Simulation summary

Compound, Space group, System, Method, Remark, Specific surface energy [J m⁻²]
YRh2Sn, I4/mmm, "(100) surface, 8.9 Å film", HSE, doubtful: it includes the strain energy of another functional's geometry, 1.24